DFT results

Within DFT-PBEsol, IrTi5 (P4/mmm, #123) is found to have a conventional cell volume (Z = 1) of 95.21 Å³.